First-principles data

linear response in r2SCAN run on hexagonal BeZr2Sc2Y2B11 (space group P-6m2, No. 187), spin-orbit: if heavy finished: electron-phonon mass enhancement parameter λ = 0.39